First-principles data

Y2Ag2Se3S (Cm), at 300 K by r2SCAN => a-axis lattice thermal conductivity 1.5 W/mK, lattice thermal conductivity κ_l in the b direction 1.5 W/mK, c-axis lattice thermal conductivity 1.4 W/mK
Zr3GeO8 (I-42m), at 300 K by r2SCAN => a-axis lattice thermal conductivity 4.9 W/mK, lattice thermal conductivity κ_l in the b direction 4.9 W/mK, c-axis lattice thermal conductivity 4.0 W/mK